Simulation summary

PBE+U gives Mn5SbFe2O12 in No. 8 (remark: another spin order may be lower) a net moment per formula unit of 6.0 μB.
DFT (r2SCAN) predicts that Ni4Be3B (nickel beryllium boride) in No. 229 has a net moment per formula unit of 0.92 μB.
DFT-PBE predicts that ZnMn2S4 (zinc manganese sulfide) in No. 227 has a net moment per formula unit of 4.02 μB.
DFT (r2SCAN) predicts that Ce2AuP2O in C2/m (remark: another spin order may be lower) has a net moment per formula unit of 1.91 μB.
DFT (r2SCAN) gives SrAg3GaSe4 (strontium silver gallium selenide) in No. 43 a net moment per formula unit of 0.00 μB.
hybrid DFT (HSE06) predicts that LiAlGeO4 in Imma has a net moment per formula unit of 0.00 μB.
DFT (r2SCAN) gives intermetallic Ba12PtAu6 in No. 148 a net moment per formula unit of 0.00 μB.
r2SCANh predicts that Sr8Hf7ZrN16 (strontium hafnium zirconium nitride) in No. 12 has a net moment per formula unit of 0.00 μB.
r2SCAN+rVV10 predicts that LaInGa2O6 (lanthanum indium gallium oxide) in No. 15 has a net moment per formula unit of 0.00 μB.
r2SCAN+rVV10 predicts that TaCCl in Pmmn has a net moment per formula unit of 0.00 μB.
DFT-PBEsol gives V2O3 (vanadium oxide) in No. 206 (remark: other calculations of this phase find no net moment) a net moment per formula unit of 4.00 μB.
r2SCAN+D4 gives Zr3N2S2 in R-3m a net moment per formula unit of 0.00 μB.
DFT (r2SCAN) predicts that BiWO4 in Cmcm has a net moment per formula unit of 0.00 μB.
RPBE predicts that L21 FeCo2In has a net moment per formula unit of 5.09 μB.
r2SCAN+U predicts that FePtSnO6 in P42nm has a net moment per formula unit of 0.00 μB.
r2SCAN+rVV10 gives gamma′-Ni3Al a net moment per formula unit of 0.89 μB.